First-principles data

At the r2SCAN meta-GGA level, Ti₂Co₃NiAl₆ (I4mm) (at 3 GPa) shows a computed band-gap energy of 0.00 eV. According to optPBE-vdW, Ga₄TeSeS₂ (P3m1) (2:2 superlattice) (remark: doubtful: it includes the strain energy of another functional's geometry) has a ΔH_f of -0.55 eV per atom. According to r2SCAN+rVV10, P4₂/mnm TiO₂(110) with a Fm3̄m MnO(100) overlayer has an ideal work of separation (W_sep) of 0.940 J/m2, a minimum distance across the interface d_min of 2.05 Å and a dipole-induced potential shift at the interface of -1.56 eV. At the r2SCAN+rVV10 level, I4/mmm Ba₂ZrO₄(001) with a Pnma IrSi(101) overlayer shows a minimum distance across the interface d_min of 1.72 Å and a dipole-induced potential shift at the interface of 4.34 eV.